With r2SCAN, we obtain for PdCu$_{4}$Zn (C2/m) an energy above hull of 58 meV/atom, a cohesive energy of 3.67 eV/atom, a states at Fermi level of 0.25 per eV per atom, an unenhanced Sommerfeld coefficient of 3.54 mJ/(mol K²) and a density of 9.54 g/cm³. Calculations on Zr4GaSi (I422) with r2SCAN yield an energy above hull of 2 meV/atom, a cohesive energy of 5.72 eV/atom, a states at Fermi level of 0.73 per eV per atom, an unenhanced Sommerfeld coefficient of 10.26 mJ/(mol K²) and a density of 6.44 g/cm³. With r2SCAN, we obtain for ScMg$_{8}$Pt$_{6}$ (R$\bar{3}$) an energy above hull of 61 meV/atom, a cohesive energy of 4.26 eV/atom, a states at Fermi level of 0.35 per eV per atom, an unenhanced Sommerfeld coefficient of 12.4 mJ/(mol K²), a density of 8.38 g/cm³ and a formation energy with spin-orbit coupling of -0.779 eV/atom. With r2SCAN, we obtain for ScAu$_{2}$Al$_{4}$ (Pnma) an energy above hull of 22 meV/atom, a cohesive energy of 4.18 eV/atom, a states at Fermi level of 0.26 per eV per atom, an unenhanced Sommerfeld coefficient of 4.27 mJ/(mol K²), a density of 7.41 g/cm³ and a formation energy with spin-orbit coupling of -0.609 eV/atom. With r2SCAN+rVV10, we obtain for NbPt$_{2}$Se$_{3}$ (P2$_{1}$/m) an energy above hull of 216 meV/atom, a cohesive energy of 5.03 eV/atom, a states at Fermi level of 0.39 per eV per atom, an unenhanced Sommerfeld coefficient of 5.52 mJ/(mol K²), a density of 9.25 g/cm³ and a formation energy with spin-orbit coupling of -0.494 eV/atom. Calculations on Ca$_{2}$PdAs (P2$_{1}$/m) with r2SCAN yield an energy above hull of 136 meV/atom, a cohesive energy of 3.78 eV/atom, a states at Fermi level of 0.58 per eV per atom, an unenhanced Sommerfeld coefficient of 5.48 mJ/(mol K²) and a density of 4.53 g/cm³. With r2SCAN, we obtain for V$_{3}$C$_{2}$As (P6$_{3}$/mmc) an energy above hull of 62 meV/atom, a cohesive energy of 5.91 eV/atom, a states at Fermi level of 0.65 per eV per atom, an unenhanced Sommerfeld coefficient of 9.24 mJ/(mol K²) and a density of 6.44 g/cm³. Calculations on Pr3Ni13B2 (P6/mmm) with r2SCAN yield an energy above hull of 3 meV/atom, a states at Fermi level of 0.52 per eV per atom, an unenhanced Sommerfeld coefficient of 22.1 mJ/(mol K²), a density of 8.48 g/cm³ and a net moment without 4f moments of 0.00 μB per formula unit. Calculations on Pt$_{3}$CuZn$_{2}$ (P4/mmm) with r2SCAN yield an energy above hull of 7 meV/atom, a cohesive energy of 4.47 eV/atom, a states at Fermi level of 0.28 per eV per atom, an unenhanced Sommerfeld coefficient of 4.02 mJ/(mol K²), a density of 15.52 g/cm³ and a formation energy with spin-orbit coupling of -0.458 eV/atom. Calculations on MnVTe$_{3}$ (P2$_{1}$/m) with r2SCAN+rVV10 yield an energy above hull of 39 meV/atom, a cohesive energy of 3.70 eV/atom, a states at Fermi level of 0.37 per eV per atom, an unenhanced Sommerfeld coefficient of 4.30 mJ/(mol K²), a density of 6.42 g/cm³ and a formation energy with spin-orbit coupling of -0.512 eV/atom. Calculations on Sc$_{6}$As$_{5}$Te (C2/m) with r2SCAN yield an energy above hull of 14 meV/atom, a cohesive energy of 4.97 eV/atom, a states at Fermi level of 0.20 per eV per atom, an unenhanced Sommerfeld coefficient of 5.6 mJ/(mol K²), a density of 5.02 g/cm³ and a formation energy with spin-orbit coupling of -1.570 eV/atom. With r2SCAN, we obtain for V$_{12}$MoGe$_{3}$ (Pmmm) an energy above hull of 16 meV/atom, a cohesive energy of 4.88 eV/atom, a states at Fermi level of 0.95 per eV per atom, an unenhanced Sommerfeld coefficient of 36.0 mJ/(mol K²) and a density of 7.15 g/cm³.